First-principles data

We ran r2SCAN on N2TaTi (P-3m1) and found that its frequency of the lowest Γ-point optical mode (negative values denote imaginary frequencies) is 190.0 cm-1.

When zinc-blende AlAs (F-43m) (-2% uniaxial strain along [111]) is calculated with PBEsol, the frequency of the lowest Γ-point optical mode (negative values denote imaginary frequencies) is 356.4 cm-1, the Tr(κL)/3 at 300 K is 73.35 W/(m·K), the in-plane (⊥ c) lattice thermal conductivity at 300 K is 74.56 W/(m·K), the κL along the c axis at 300 K is 70.94 W/(m·K) and the average κL at 300 K (isotopically pure) is 73.35 W/(m·K). In the lab, unstrained AlAs (F-43m) shows a thermal conductivity of 0.8 W/(cm K) (300 K). In the lab, unstrained AlAs (sphalerite, F-43m) shows a thermal conductivity of 84 W/(m K) (300 K).

We ran PBEsol on GeSi3 (P3m1) (+1.6% biaxial strain in the (0001) plane) and found that its frequency of the lowest Γ-point optical mode (negative values denote imaginary frequencies) is 79.23 cm-1, its Tr(κL)/3 at 300 K is 57.69 W/(m·K), its in-plane (⊥ c) lattice thermal conductivity at 300 K is 67.86 W/(m·K) and its average κL at 300 K (isotopically pure) is 64.47 W/(m·K). Experiment gives Si0.75Ge0.25 (alloy, amorphous) a thermal conductivity of 0.76 W/(m K) (298 K, cross-plane, sputtered film).

We ran GFN1-xTB (tight binding) on Al2AsInP2 (I-4m2) and found that its frequency of the lowest Γ-point optical mode (negative values denote imaginary frequencies) is 58.73 cm-1.

When AlCNZr (R3m) is calculated with MACE-MPA-0 (machine-learned potential), the frequency of the lowest Γ-point optical mode (negative values denote imaginary frequencies) is 160.2 cm-1.

We ran LDA on As2CCa (R-3m) and found that its frequency of the lowest Γ-point optical mode (negative values denote imaginary frequencies) is 95.45 cm-1.

We ran optB88-vdW on LiZnP (F-43m) and found that its frequency of the lowest Γ-point optical mode (negative values denote imaginary frequencies) is 228.8 cm-1.

We ran PBEsol on ordered Ta0.5Nb0.5ZrN2 (P-6m2) and found that its frequency of the lowest Γ-point optical mode (negative values denote imaginary frequencies) is 97.23 cm-1, its phonon-limited basal-plane resistivity at 300 K is 31.86 μΩ-cm, its phonon-limited electrical resistivity ρc at 300 K is 16.83 μΩ-cm, its electron-phonon coupling constant λ is 0.430 and its mean free path le of conduction electrons at 300 K is 6.011 nm.

When Ag7Li (Fm-3m) is calculated with AM05, the frequency of the lowest Γ-point optical mode (negative values denote imaginary frequencies) is 59.01 cm-1.

When NbW2 (I4/mmm) is calculated with LDA, the frequency of the lowest Γ-point optical mode (negative values denote imaginary frequencies) is 155.1 cm-1.

We ran PET-OMAD-S (machine-learned potential) on AsKPb (P63/mmc) and found that its frequency of the lowest Γ-point optical mode (negative values denote imaginary frequencies) is -53.24 cm-1.

We ran PBE+D3(BJ) on BiSbSTe2 (R3m) (-2% biaxial strain in the (0001) plane) and found that its frequency of the lowest Γ-point optical mode (negative values denote imaginary frequencies) is 47.78 cm-1.

When MoTaW2 (P4/mmm) is calculated with MACE-MPA-0 (machine-learned potential), the frequency of the lowest Γ-point optical mode (negative values denote imaginary frequencies) is 132.0 cm-1.

When Al5RhTa2 (P4/mmm) is calculated with PBEsol, the frequency of the lowest Γ-point optical mode (negative values denote imaginary frequencies) is 82.63 cm-1, the phonon-limited basal-plane resistivity at 300 K is 72.64 μΩ-cm, the phonon-limited electrical resistivity ρc at 300 K is 64.28 μΩ-cm, the electron-phonon coupling constant λ is 0.841 and the mean free path le of conduction electrons at 300 K is 3.188 nm.

When AlBN2 (P3m1) is calculated with PBEsol, the frequency of the lowest Γ-point optical mode (negative values denote imaginary frequencies) is 301.5 cm-1, the Tr(κL)/3 at 300 K is 31.79 W/(m·K), the in-plane (⊥ c) lattice thermal conductivity at 300 K is 26.49 W/(m·K), the κL along the c axis at 300 K is 42.41 W/(m·K) and the average κL at 300 K (isotopically pure) is 32.08 W/(m·K).

We ran PBE on O6Pb2SnZr (P4/mmm) and found that its frequency of the lowest Γ-point optical mode (negative values denote imaginary frequencies) is -120.5 cm-1.

We ran PBEsol on Ta2NbRu3 (P4/mmm) and found that its frequency of the lowest Γ-point optical mode (negative values denote imaginary frequencies) is 68.67 cm-1.

We ran PET-OMAD-S (machine-learned potential) on ordered Ga0.25Sc0.25Al0.5N (R-3m) and found that its frequency of the lowest Γ-point optical mode (negative values denote imaginary frequencies) is 129.7 cm-1, its Tr(κL)/3 at 300 K is 10.81 W/(m·K), its in-plane (⊥ c) lattice thermal conductivity at 300 K is 12.86 W/(m·K), its κL along the c axis at 300 K is 6.702 W/(m·K) and its average κL at 300 K (isotopically pure) is 10.84 W/(m·K).

We ran PBE on LuNaO2 (I41/amd) (+2.25% biaxial strain in the (001) plane) and found that its frequency of the lowest Γ-point optical mode (negative values denote imaginary frequencies) is 94.12 cm-1, its direction-averaged optical dielectric constant is 3.663, its isotropically averaged refractive index n(λ → ∞) is 1.914 and its optical birefringence (extraordinary minus ordinary) is 0.010.

We ran PET-MAD-S 1.6 (machine-learned potential) on Ge4Ti2WZr (I-4m2) and found that its frequency of the lowest Γ-point optical mode (negative values denote imaginary frequencies) is -82.80 cm-1.

When Si4TiV (F222) is calculated with r2SCAN, the frequency of the lowest Γ-point optical mode (negative values denote imaginary frequencies) is 193.8 cm-1.

We ran GFN1-xTB (tight binding) on 2H-SiC (P63mc) (-1.5% biaxial strain in the (10-10) plane) and found that its frequency of the lowest Γ-point optical mode (negative values denote imaginary frequencies) is 228.5 cm-1.

We ran PET-MAD-S 1.6 (machine-learned potential) on Al5PtW2 (P4/mmm) and found that its frequency of the lowest Γ-point optical mode (negative values denote imaginary frequencies) is -61.48 cm-1.

When TaNbC2 (P-3m1) is calculated with MACE-MPA-0 (machine-learned potential), the frequency of the lowest Γ-point optical mode (negative values denote imaginary frequencies) is 79.70 cm-1.